zinc blende cadmium monosulfide (F-43m, no. 216) by r²SCAN → unit cell volume (Z = 4) 204.1 Å³
YIr2Ga3 (Cmcm, no. 63) by r²SCAN → cell volume V 415.0 Å³, number of atoms in the cell 24
Ta2Fe3Ge (P63/mmc, no. 194) by r²SCAN → cell volume V 163.6 Å³, number of atoms in the cell 12, volume per atom 13.63 Å³
NbCoSi (P4/nmm, no. 129) by r²SCAN → unit cell volume (6 atoms) 80.12 Å³
RuTi3CN (Amm2, no. 38) by HISS → cell volume V 143.1 Å³, number of atoms in the cell 12, volume per atom 11.93 Å³
SrMn3O4 (Pm-3n, no. 223) by r2SCAN+U → volume of the unit cell (16 atoms) 210.2 Å³
ScIn2GaO6 (R3, no. 146) by r²SCAN → conventional cell volume (hexagonal axes) 348.0 Å³, number of atoms in the cell 30, volume per atom 11.60 Å³
PdCo2Si4 (R-3m, no. 166) by r²SCAN → cell volume V (hexagonal axes, Z = 3) 280.1 Å³
Sc2S2Te (Immm) by GGA-PBEsol → unit cell volume (10 atoms) 241.4 Å³, volume per atom 24.14 Å³
RhPtCu3Al10 (Pm, no. 6) by r²SCAN → volume of the unit cell 246.8 Å³, number of atoms in the cell 15
K2MnBr6 (I4/m, no. 87) by r2SCAN+rVV10 → unit-cell volume (Z = 2) 521.5 Å³
Ca2AlGaSb2O10 (C2, no. 5) by MACE-MPA-0 (machine-learned potential) → unit-cell volume (32 atoms) 418.6 Å³
silicon(II) chloride (Pnma, no. 62) by r2SCAN+rVV10 → unit cell volume (12 atoms) 325.9 Å³
NaPS2 (Cc, no. 9) by GGA-PBEsol → volume of the conventional unit cell (Z = 4) 357.3 Å³
PtNiGeSi (Pmn21, no. 31) by GGA-PBEsol → volume of the conventional unit cell (Z = 2) 112.7 Å³, volume per atom 14.09 Å³
Sn3C2Ge (P3m1, no. 156) by PET-OMAD-S (machine-learned potential) → unit-cell volume 116.5 Å³, number of atoms in the cell 6, volume per atom 19.42 Å³
Cd(NH3)I2 (Cm) by optB86b-vdW → unit-cell volume 287.4 Å³, number of formula units Z 2, volume per atom 20.53 Å³
MgInAlO4 (R3m, no. 160) by PBE+D3(BJ) → cell volume (hexagonal axes) 238.2 Å³, number of formula units Z 3, volume per atom 11.34 Å³
hexagonal palladium monotelluride by SevenNet-l3i5 (machine-learned potential) → volume of the conventional unit cell 88.43 Å³, number of formula units Z 2
Sc3AsSeS (Imm2) by GGA-PBEsol → cell volume V 226.1 Å³, number of formula units Z 2
TiVO4 (Pmc21, no. 26) by GGA-PBEsol → unit cell volume (Z = 2) 191.0 Å³
BaCaTe2 (R-3m) by r2SCAN+rVV10 → cell volume (hexagonal axes) 447.5 Å³, number of formula units Z 3
KLaTi2O6 (I-42m, no. 121) by GGA-PBEsol → cell volume 234.1 Å³, number of formula units Z 2
BaSr2Hg4 (Immm) by GGA-PBEsol → cell volume (14 atoms) 442.5 Å³
Cu2InAlO4 (C2/m, no. 12) by MACE-MPA-0 (machine-learned potential) → unit cell volume 196.9 Å³, number of atoms in the cell 16, volume per atom 12.31 Å³
CuMg2BSe4 (Pc, no. 7) by r2SCAN+rVV10 → unit cell volume (Z = 2) 337.8 Å³
LaCu5Au7 (Imm2, no. 44) by r²SCAN → unit cell volume (Z = 2) 430.3 Å³, volume per atom 16.55 Å³
ScNi2Al (P4/mmm) by r²SCAN → unit-cell volume (Z = 1) 54.58 Å³
BaBeSi (P4/nmm) by r²SCAN → unit cell volume (6 atoms) 164.3 Å³, volume per atom 27.39 Å³
TiSnF6 (Fm-3m) by r²SCAN → unit cell volume 619.2 Å³, number of formula units Z 4
rock salt rubidium hydride (Fm-3m, no. 225) by PET-MAD-S 1.6 (machine-learned potential) → unit cell volume (Z = 4) 213.6 Å³
Ag2Pb3 (P-3m1, no. 164) by PET-OMat-S (machine-learned potential) → volume of the conventional unit cell 138.2 Å³, number of formula units Z 1